DFT results

Crystal	Symmetry	Method	Remark	Result
CrV2O4	I41/a	r2SCAN+U	-	M_tot per f.u. 8.00 μ_B
Cr2Al	I4/mmm	r2SCAN	-	total magnetic moment 0.00 μB per formula unit
Ca3InP3	Pnma	r2SCAN	-	magnetic moment per formula unit 0.00 μB
Heusler FeCo2Ge	Fm-3m	PW91	-	magnetic moment 5.61 μB per formula unit
BiZnTe	R-3m	r2SCAN+D4	-	net magnetisation 0.00 μB per formula unit
Ni3Ga2Sb4	I4/mmm	r2SCAN+rVV10	-	total magnetic moment per formula unit 0.00 μB
HgAsP	P4322	r2SCAN+rVV10	-	total magnetic moment 0.00 μB/formula unit
Sc3C	P-3m1	r2SCAN	the magnetic order is undecided	magnetic moment 0.50 μB per formula unit
RbNaFeCl4	P21	r2SCAN+U+rVV10	-	M_tot per f.u. 0.00 μ_B
ceria (CeO2)	Fm-3m	r2SCAN	-	net moment per formula unit 0.00 μB
C18H34MnN4O14	P-1	r2SCAN+rVV10	-	magnetic moment per formula unit 5.00 μB
MnZn7In15Sn8BiSb32	P1	r2SCAN+rVV10	the magnetic order is undecided	magnetic moment per formula unit 0.00 μB
Rb4CoAuC4	P-3m1	r2SCAN	-	net moment per formula unit 0.43 μB
Zr6RuSn2	P-62m	r2SCAN	-	total magnetic moment 0.00 μB per formula unit
Ba8PdIn2	C2/m	r2SCAN	-	M_tot per f.u. 0.00 μ_B
MnRu2CoGe2	P3m1	LAK	another spin order may be lower	net moment per formula unit 4.50 μB
Hf2TiTaO8	C2/m	PBEsol	another spin order may be lower	total magnetic moment 0.98 μB/formula unit
FeAu4PdSb	P4/mmm	PBEsol	not the ground state	magnetic moment 0.00 μB/formula unit
Sm3S4	I-43d	PBEsol	other calculations of this phase find no net moment	magnetic moment 16.00 μB/formula unit
TaVO5	Pnma	r2SCAN	-	magnetic moment per formula unit 0.00 μB
Ba3SrO4	Pm-3m	r2SCAN	-	total magnetic moment 0.00 μB/formula unit
Ti10BBi6	P-31m	r2SCAN	-	total magnetic moment per formula unit 1.94 μB
ErCl3	P42/mnm	r2SCAN+rVV10	4f moments left out	total spin moment per formula unit 0.00 μB
NaNb3Se6	P-62m	r2SCAN+rVV10	the magnetic order is undecided	net moment 1.08 μB/formula unit